{"compound": "PtSnMo6", "space_group": "Pm-3", "method": "optB88-vdW", "volume of the conventional unit cell [Å³]": 130.8, "number of formula units Z": 1}